{"formula": "Cs2NaMo3F12", "sg": "R-3m", "xc": "r²SCAN+U", "electron band mass [m_e]": 1.10}
{"formula": "C14H8Fe2N6O4S4", "sg": "P-1", "case": "at 4 GPa", "xc": "rVV10", "electron band mass [m_e]": 5.15}
{"formula": "BaCoO₂", "sg": "P3₁21", "xc": "r²SCAN+U", "electron band mass [m_e]": 0.63}
{"formula": "CuRuF₇", "sg": "Imma", "xc": "r2SCAN", "electron band mass [m_e]": 19.00}
{"formula": "C₁₃H₁₇BrO₃", "sg": "P2₁", "xc": "r²SCAN+rVV10", "electron band mass [m_e]": 13.00}
{"formula": "C5H5AgO4", "sg": "C2/c", "xc": "r²SCAN+rVV10", "electron band mass [m_e]": 2.80}
{"formula": "Li₂Mn(AsO₄)(CO₃)", "sg": "P2₁/m", "xc": "r²SCAN+U", "electron band mass [m_e]": 1.50}
{"formula": "ordered AlAs₀.₆Sb₀.₄", "sg": "R3m", "xc": "LDA", "electron band mass [m_e]": 0.10}
{"formula": "Rb5InBr6", "sg": "C2/m", "xc": "r²SCAN+rVV10", "electron band mass [m_e]": 1.00}
{"formula": "Mn₂TeS₆", "sg": "C2/m", "xc": "r²SCAN+rVV10", "electron band mass [m_e]": 0.96}
{"formula": "K(O₂)₄", "sg": "P1", "xc": "r2SCAN", "electron band mass [m_e]": 7.80}
{"formula": "ScSbO₃", "sg": "R3m", "xc": "r2SCAN", "electron band mass [m_e]": 0.63}